When Rb2OsCl6 [I4/mmm] is calculated with r2SCAN+rVV10, the per-atom electron population of the occupied Rb(4p) states is 6.0, the centroid of the occupied Rb 4p PDOS (E_VBM = 0) is -10.23 eV, the per-atom electron population of the occupied Os(5d) states is 6.0, the centroid of the occupied Os 5d PDOS (E_VBM = 0) is -3.69 eV, the per-atom electron population of the occupied Cl(3p) states is 5.5 and the centroid of the occupied Cl 3p PDOS (E_VBM = 0) is -3.43 eV.
We ran r2SCAN+rVV10 on orthorhombic Pr(ClO3)3·2H2O [#19] and found that its per-atom electron population of the occupied O(2p) states is 4.7 and its centroid of the occupied O 2p PDOS (E_VBM = 0) is -3.02 eV.